* ScZn$_4$ [I4/mmm]: r2SCAN meta-GGA states at the Fermi level per eV per atom of its element (Sc 3d) 1.20, states at the Fermi level per eV per atom of its element (Zn 3d) 0.009
* Y$_4$SbTe$_2$Se [P2/m]: r2SCAN+rVV10 states at the Fermi level per eV per atom of its element (Y 4d) 0.73, states at the Fermi level per eV per atom of its element (Sb 5s) 0.006, states at the Fermi level per eV per atom of its element (Sb 5p) 0.078, states at the Fermi level per eV per atom of its element (Te 5s) 0.005, states at the Fermi level per eV per atom of its element (Te 5p) 0.083, states at the Fermi level per eV per atom of its element (Se 4p) 0.041